DFT results

[DFT-HSE06] Rb3CeAc3O8 [R-3m]: computed E_gap = 4.2 eV
[DFT-HSE06] monoclinic Hf4Au3Na5O12 [C2/m, monoclinic]: computed E_gap = 3.4 eV
[GW (G0W0 from HSE06)] orthorhombic CdPb3Se4 [Amm2, orthorhombic], at 2 GPa: computed E_gap = 0.8 eV
[r²SCAN+rVV10] monoclinic HgAgBr2Cl [P2_1/m, monoclinic]: computed E_gap = 0.9 eV
[GW (G0W0 from r²SCAN)] tetragonal InMg2AgTe4 [I-42m, tetragonal]: computed E_gap = 2.4 eV
[LC-ωPBE+SOC] trigonal InSrCsBr6 [P312, trigonal], on the lattice of CsSrInCl6: computed E_gap = 9.2 eV
[DFT-r2SCAN] triclinic AlMg2BaLiSi3O10F2 [P1, triclinic]: computed E_gap = 5.2 eV
[r²SCAN+rVV10] monoclinic V2PtSe6 [C2/m, monoclinic]: computed E_gap = 0.0 eV
[r²SCAN+U] monoclinic FeCaBaF7 [P2/c, monoclinic]: computed E_gap = 3.9 eV
[DFT-r2SCAN] CaCu2O4 [I41/a]: computed E_gap = 1.0 eV
[DFT-HSE06] monoclinic U2LiRb3Te6 [C2/m, monoclinic]: computed E_gap = 1.9 eV
[DFT-HSE06] tetragonal ZnCu2Cl4 [I-42m, tetragonal], (101) facet, 4.7 Å film: computed E_gap = 3.9 eV
[DFT-r2SCAN] fluorite-type manganese(II) fluoride: computed E_gap = 3.5 eV [lab value: MnF2 (rutile, P42/mnm): band gap = 9.0 eV]
[DFT-HSE06] tetragonal Hg2Na2CsF7 [I4/mmm, tetragonal]: computed E_gap = 2.8 eV
[r²SCAN0] skutterudite iridium triantimonide: computed E_gap = 1.5 eV
[r²SCAN+rVV10] monoclinic Np2InTl3Se6 [C2/m, monoclinic]: computed E_gap = 0.0 eV
[TASK] orthorhombic MoSeTe [Imm2, orthorhombic], freestanding sheet, 2 layers: computed E_gap = 1.3 eV
[DFT-HSE06] Cd3Zn2S5 [R3m]: computed E_gap = 2.3 eV
[B3LYP] c-Zr3N4 [I-43d]: computed E_gap = 2.2 eV [lab value: band gap = 1.6 eV (cubic (c-Zr3N4))]
[DFT-HSE06] AgAl0.767In0.233O2 [R-3m, rhombohedral], disordered solid solution: computed E_gap = 2.5 eV
[DFT-PBEsol] rhombohedral W3V2Hf2 [R-3m, rhombohedral]: computed E_gap = 0.0 eV
[optB88-vdW] monoclinic Sn4Si7C [Pm, monoclinic]: computed E_gap = 0.0 eV
[an optimally tuned hybrid] X2-Sc2SiO5 [C2/c]: computed E_gap = 7.5 eV
[rVV10] trigonal zinc sulfide (ZnS) [P3m1, trigonal]: computed E_gap = 1.8 eV [lab value: ZnS (phase not stated): band gap = 3.54 eV (298 K)]
[DFT-HSE06] hexagonal Na3Ca3Sb2Bi [P-62m, hexagonal]: computed E_gap = 1.2 eV
[DFT-r2SCAN] orthorhombic Ga2Pd2Hf [Pmmn, orthorhombic]: computed E_gap = 0.0 eV
[DFT-r2SCAN] cubic InCu4Mg [F-43m, cubic]: computed E_gap = 0.0 eV
[WC] tetragonal BiMgSrH [P4/nmm, tetragonal]: computed E_gap = 0.4 eV
[HSEsol] orthorhombic RbSb [P2_12_12_1, orthorhombic]: computed E_gap = 1.1 eV [lab value: band gap = 0.88 eV]
[DFT-HSE06] triclinic Co2Tl3Br8 [P-1, triclinic]: computed E_gap = 0.0 eV
[rMS-RPBEl] Ag2HgSe4 [I41/a]: computed E_gap = 0.0 eV
[DFT-HSE06] monoclinic SnY2F8 [C2/m, monoclinic]: computed E_gap = 6.1 eV